Computed values

an optimally tuned hybrid with spin-orbit coupling gives the sodium copper aluminum telluride NaCuAl2Te4 [No. 82] a computed energy gap of 2.67 eV.
LDA gives SrMoS3 [Pm-3m] (at 4.5 GPa) a computed energy gap of 0.00 eV.